Task: estimate the r2SCAN result for Ag6Pd2Pt (C2/m, #12).
Answer: minimum nearest-neighbour distance 2.819 Å